Simulation summary

crystal & symmetry & method & result \\
\hline
SrCaMgTe3 (strontium calcium magnesium telluride) & C2/c & DFT (PBEsol) & unit-cell volume (Z = 4) 745.0 Å³ \\
RbNa2P (rubidium sodium phosphide) & R-3m & HSE06 hybrid DFT & unit-cell volume (hexagonal axes, Z = 3) 356.3 Å³ \\
Ca2ZrF8 (calcium zirconium fluoride) & I-42m & r2SCAN meta-GGA & unit-cell volume (22 atoms) 303.4 Å³ \\
c-AsB & - & DFT (PBEsol) & unit-cell volume (Z = 4) 108.4 Å³ \\
Mn-Sn compound Mn8Sn & I4/mmm & r2SCAN meta-GGA & unit-cell volume (Z = 2) 208.0 Å³; volume per atom 11.55 Å³ \\
Ti3Zn2Al2 & Cmmm & DFT (PBEsol) & unit-cell volume (14 atoms) 213.1 Å³ \\
KNbH3 & Pm-3m & PET-OMAD-S (machine-learned potential) & unit-cell volume (5 atoms) 61.07 Å³ \\
Mo24Se31 (molybdenum selenide) & R3 & r2SCAN meta-GGA & unit-cell volume (hexagonal axes) 3741 Å³; number of formula units Z 3 \\